Simulation summary

Ba₄OCl₆ in P6₃mc | r²SCAN and r²SCAN+rVV10 (remark: signs depend on the cell's orientation) | lattice-mediated part of the Pockels coefficient r13: -0.55 pm/V | lattice-mediated part of the Pockels coefficient r33: -0.14 pm/V | lattice-mediated part of the Pockels coefficient r51: -0.29 pm/V
Mg₂TiTa₂O₈ in C2/c | r²SCAN+U | ΔE to next VB (same spin): 0.02 eV
tetragonal perovskite CsSrCl₃, electrons as charge carriers | r²SCAN with spin–orbit coupling | thermopower at 600 K for a doping level of 1e+18 cm⁻³: -472 μV/K | thermopower at 600 K for a doping level of 1e+19 cm⁻³: -278 μV/K | thermopower at 600 K for a doping level of 1e+20 cm⁻³: -111 μV/K
Na₃Y₂CrO₆ in C2/m | r²SCAN+U | net magnetization: 0.25 μB per atom